Calculated properties

compound  symmetry  functional  volume [Å³/atom]
PdIn3Bi3  I4mm  PET-MAD-S 1.6 (machine-learned potential)  26.4